## NdZnBi2 [No. 129]
r²SCAN+rVV10, with independent particles results
film's extinction coefficient k at 193 nm: 2.02
film's refractive index n at 193 nm: 0.93